compound, space group, theory, density of electronic states at εF [per eV per atom]
Cu2AlSe2S, Cc, DFT (r2SCAN), 0.57
Y4Pt2Ga5, P2/m, DFT (r2SCAN), 0.52
ScPt2Sn, Cmcm, DFT (r2SCAN), 0.31
CdPdRh2O6, Cmmm, DFT (r2SCAN), 0.44
CoMnS4, P2_1/c, DFT (r2SCAN), 0.19
Ag2Te2Se3, P-1, r²SCAN+rVV10, 0.34
Fe2Co3Ge, P-3m1, DFT (r2SCAN), 0.17
CaMg4In5, P4/mmm, DFT (r2SCAN), 0.35
Ir2InSi, P2/m, DFT (r2SCAN), 0.19
Ta3Mo13, Amm2, DFT (r2SCAN), 0.48
TbPt2In, P6_3/mmc, DFT (r2SCAN), 0.50
Y3Rh2Ag, P4/mmm, DFT (r2SCAN), 0.58
MgNbIr2, P4/mmm, DFT (r2SCAN), 0.68
Pd2AuGa4, C2/m, DFT (r2SCAN), 0.32
YMnAl11, C2/m, DFT (r2SCAN), 0.40
Sc5Co5Ga, Cmcm, DFT (r2SCAN), 0.64
Ca2Rh4InSn3, P-4m2, DFT (r2SCAN), 0.47
TaFe2Zn, Fm-3m, DFT (r2SCAN), 1.15
Ru3Si, P4/mmm, DFT (r2SCAN), 0.61
NiPt3Zn4, I4/mmm, DFT (r2SCAN), 0.23
Y4Mg5, I4/mmm, DFT (r2SCAN), 0.62
MgGa4Al3, Pmma, DFT (r2SCAN), 0.35
NiPdZnGa, P4mm, DFT (r2SCAN), 0.41
Pr8C8Cl5, P21/c, DFT (r2SCAN), 0.25
NaAgInCl6, P312, r²SCAN+rVV10, 0.67
ZrRh6Ge3P, P-6m2, DFT (r2SCAN), 0.45
Zr3Rh2Si4, C2/m, DFT (r2SCAN), 0.38
Ca2ZrPt3Ge4, P-4m2, DFT (r2SCAN), 0.37
YAu2Zn6, P4/mmm, DFT (r2SCAN), 0.35
Zr5Ni4Al, P4/m, DFT (r2SCAN), 0.59
Mg5Rh3, I4/mmm, DFT (r2SCAN), 0.29
La6Ge2SbTe3, C2/m, r²SCAN+rVV10, 0.23